DFT results

* ZrF4 (P21/c): DFT (r2SCAN) ion-clamped dielectric constant 2.71, ionic contribution to the dielectric constant 7.57, real part of the refractive index 1.65, birefringence 0.036, reflectance in the transparent region below the gap 0.060, clamped-ion polarisability 5.21 Å³ per formula unit [expt.: ZrF4 (monoclinic, C2/c): refractive index 1.59 (at 589 nm)]
* glassy (ZnO)0.681(WO3)0.22(Ga2O3)0.099: r2SCAN+rVV10 (remark: a learned potential made the glass) high-frequency relative permittivity (ε∞) 3.79, static relative permittivity 12.4
* YRu3Si7 (R-3c): DFT (r2SCAN) average net Bader charge per Y atom 1.74 e, average net Bader charge per Ru atom -1.13 e, average net Bader charge per Si atom 0.23 e
* AlGeS (R-3m): hybrid DFT (HSE06) calculated Eg 0.9 eV